- CoPSe (space group Pmn2_1, no. 31): HSE06 hybrid DFT (remark: doubtful) theoretical band gap 0.7 eV